Task: estimate the r2SCAN result for HfCrSi in P-62m.
Answer: magnetisation 0.46 T and spin polarisation at Fermi level -6 %

Q: What does r2SCAN give for cesium copper silver oxide (Cs$_4$Cu$_3$AgO$_4$) in Fmm2, No. 42?
A: The calculated band gap is 1.36 eV.

Task: estimate the HSE06 + spin-orbit coupling result for electron transport in MgGa$_2$Se$_2$S$_2$ in R$\bar{3}$m, No. 166.
Answer: Seebeck coefficient at 900 K (doping 1e+18 per cm³) -436 μV/K, Seebeck coefficient at 900 K (doping 1e+19 per cm³) -248 μV/K and Seebeck coefficient at 900 K (doping 1e+20 per cm³) -126 μV/K

Task: estimate the r2SCAN result for intermetallic MnFePt$_2$ in Cmmm, No. 65.
Answer: resistivity times mean free path along worst axis 24.6 ×10⁻¹⁶ Ω m²

Task: estimate the r2SCAN+rVV10 result for MnAl2Te4 in I-4 (at 600 K).
Answer: frequency below which heat is carried in 100 nm grains (50%) 38 cm-1 and frequency below which heat is carried in 100 nm grains (90%) 78 cm-1

Q: What does r2SCAN+rVV10 give for Cs2MgCd2Se4 in C2/m?
A: The mean Bader charge (Cs) is 0.78 e, the mean Bader charge (Mg) is 1.67 e, the mean Bader charge (Cd) is 0.72 e and the mean Bader charge (Se) is -1.17 e.

Q: What does MACE-MPA-0 (machine-learned potential) give for barium strontium tin oxide (Ba$_2$SrSnO) in P4/mmm, No. 123?
A: The formation energy is -1.47 eV per atom.

Q: What does r2SCAN give for calcium aluminum silicide (CaAlSi$_2$) in P$\bar{3}$m1, No. 164?
A: The quadrupole coupling size (Al) is 2.93 MHz and the highest NQR line (Al) is 0.880 MHz.

Q: What does r2SCAN give for yttrium scandium fluoride (YScF$_6$) in Pmc2$_1$, No. 26?
A: The density is 4.50 g/cm³, the energy above competing phases is 37 meV/atom and the cohesive energy is 6.01 eV/atom.

Q: What does HSE06 give for C$_6$H$_{14}$N$_8$NiO$_2$ in P2$_1$/c, No. 14?
A: The calculated band gap is 2.92 eV.

Task: estimate the r2SCAN result for a (110)-oriented surface of lanthanum rhodium boride (La$_2$Rh$_6$B) in Fm$\bar{3}$m, No. 225 (outermost layer half a plane of Rh, subsurface La$_2$Rh$_2$B).
Answer: work function 3.64 eV

Q: What does r2SCAN+rVV10 give for amorphous Hf$_{0.67}$Ti$_{0.23}$Nb$_{0.1}$O$_{2.05}$ (remark: a learned potential made the glass)?
A: The density is 7.68 g/cm³.

Task: estimate the r2SCAN + spin-orbit coupling result for alpha-FeP$_4$ in P2$_1$/c, No. 14 (remark: The undoped crystal's own electrons and holes change the coefficient by 10 μV/K or more up to 10¹⁸ per cm³ at 900 K, and the second set's often at heavier doping and lower temperature too. Those values hang on the gap, and on giving electrons and holes the same relaxation time. r2SCAN usually makes a gap too narrow).
Answer: undoped Seebeck coefficient (third, 600 K) -503 μV/K and undoped Seebeck coefficient (third, 900 K) -421 μV/K

Task: estimate the r2SCAN+rVV10 result for Cs$_2$CaGeI$_6$ in P4/mmm, No. 123.
Answer: hole mass (in the ab plane) 0.12 m_e and hole mass (along c) 7.9 m_e

Task: estimate the r2SCAN result for a (100)-oriented surface of hafnium tantalum boride (HfTa$_2$B$_4$) in Immm, No. 71.
Answer: work function 4.05 eV

Task: estimate the r2SCAN with HSE06 band edges result for Sn on Te's site in TeO2 in Fdd2 (remark: further charges may be stable).
Answer: zero phonon line (hole capture at charge -1) 2.32 eV, relaxation energy (hole capture at charge -1) 1.29 eV, mean phonon energy (hole capture at charge -1) 44 meV, lower bound on the Huang Rhys factor (hole capture at charge -1) 29.5, classical barrier to nonradiative capture (hole capture at charge -1) 0.21 eV and emission peak if radiative (hole capture at charge -1) 1.03 eV

Task: estimate the PET-MAD-S 1.6 (machine-learned potential) result for ordered Sn$_{2.5}$Ge$_{0.5}$C$_2$ in I$\bar{4}$m2, No. 119.
Answer: volume 18.1 Å³ per atom

Task: estimate the r2SCAN+rVV10 shifted to the HSE06 gap result for C14H14O3S in P-1.
Answer: onset of direct absorption at 1 per μm 3.51 eV, calculated onset above band gap 0.00 eV, onset of direct absorption at 10 per μm 3.52 eV, direct absorption at 589 nm 0.00 per μm and efficiency of an ideal solar cell 0.5 μm thick by direct absorption 1.2 %

Q: What does r2SCAN give for aluminum telluride (Al$_3$Te$_5$) in P2$_1$/c, No. 14?
A: The density is 4.28 g/cm³ and the cohesive energy is 3.21 eV/atom.

Q: What does r2SCAN give for Sc2Pt on InGaP2(110)?
A: The interface energy is -0.55 J/m².

Q: What does r2SCAN give for intermetallic Ti$_3$TaW in C2/m, No. 12?
A: The states at the Fermi level per eV per atom of its element (Ti 3d) is 1.27, the states at the Fermi level per eV per atom of its element (Ta 5d) is 0.80 and the states at the Fermi level per eV per atom of its element (W 5d) is 0.53.

Q: What does r2SCAN give for potassium thallium fluoride (KTl$_3$F$_6$) in P2$_1$/c, No. 14?
A: The electron mass (at 2° from the normal to the ab plane) is 1.3 m_e, the electron mass (along b) is 1.6 m_e and the electron mass (at 2° from a) is 1.9 m_e.

Task: estimate the r2SCAN+rVV10 and r2SCAN result for HgC$_4$N$_2$H$_4$Br$_2$ in C2/m, No. 12.
Answer: electron Frohlich coupling 4.63, electron polaron binding 77 meV, electron polaron mass 5.2 m_e and mean longitudinal polar phonon 16 meV

Q: What does r2SCAN+U give for Ba4FeTi2O10 in Cmce?
A: The mean electron effective mass is 3.50 electron masses.